PBEsol run on CsRbGe2Cl6 (space group Pm) finished: mean Cs–neighbor distance (10 nearest neighbors) = 3.568 Å